{"formula": "CaGaAs", "sg": "Pnma", "xc": "r2SCAN", "free-carrier plasma frequency [eV]": 1.01, "Fermi-surface rms average of v_F [×10⁵ m/s]": 3.67, "bulk resistivity × electron mean free path [×10⁻¹⁶ Ω m²]": 196, "minimum unscreened plasma frequency [eV]": 0.81, "highest plasma frequency ω_p in any direction [eV]": 1.30, "product of resistivity and electron mean free path along the most favourable axis [×10⁻¹⁶ Ω m²]": 130}